Simulation summary

Within r2SCAN, antiperovskite AlSc3C is found to have a C_v(50 K) of 13.5 J/(mol K), a C_v(100 K) of 50.5 J/(mol K), a C_v(200 K) of 90.0 J/(mol K), a C_v(298 K) of 106.0 J/(mol K), a C_v(600 K) of 119.5 J/(mol K) and a C_v(1000 K) of 122.5 J/(mol K).